{"formula": "cubic PdIrMg₂", "sg": "Fm3̄m", "xc": "r2SCAN", "states at Fermi level with spin-orbit coupling [per eV per atom]": 0.36}
{"formula": "Zr5SbAs2", "sg": "I4/mcm", "xc": "r2SCAN", "states at Fermi level with spin-orbit coupling [per eV per atom]": 0.45}
{"formula": "orthorhombic Sn₂Ir₂RhMgY₃", "sg": "Amm2", "xc": "r2SCAN", "states at Fermi level with spin-orbit coupling [per eV per atom]": 0.49}
{"formula": "tetragonal GaHg₂CuTe₄", "sg": "I4̄", "xc": "r2SCAN+rVV10", "states at Fermi level with spin-orbit coupling [per eV per atom]": 0.007}
{"formula": "Ca4SbAsN", "sg": "Cmcm", "xc": "r2SCAN+rVV10", "states at Fermi level with spin-orbit coupling [per eV per atom]": 0.43}
{"formula": "Ba2Pt4Ga3Si", "sg": "P-4m2", "xc": "r2SCAN", "states at Fermi level with spin-orbit coupling [per eV per atom]": 0.56}
{"formula": "tetragonal BiZr₂Hf", "sg": "I4̄", "xc": "r2SCAN", "states at Fermi level with spin-orbit coupling [per eV per atom]": 0.55}
{"formula": "cubic RuWTa₂", "sg": "Fm3̄m", "xc": "r2SCAN", "states at Fermi level with spin-orbit coupling [per eV per atom]": 0.22, "cohesive energy with spin-orbit coupling [eV/atom]": 7.50}
{"formula": "Ca2NiPt4Sn3", "sg": "P-4m2", "xc": "r2SCAN", "states at Fermi level with spin-orbit coupling [per eV per atom]": 0.45}
{"formula": "Au4Zn3", "sg": "I4/mmm", "xc": "r2SCAN", "states at Fermi level with spin-orbit coupling [per eV per atom]": 0.28}
{"formula": "tetragonal AuRh₂Y", "sg": "P4/mmm", "xc": "r2SCAN", "states at Fermi level with spin-orbit coupling [per eV per atom]": 0.79}
{"formula": "tetragonal HgAg₂GeTe₄", "sg": "I4̄2m", "xc": "r2SCAN+rVV10", "states at Fermi level with spin-orbit coupling [per eV per atom]": 0.02}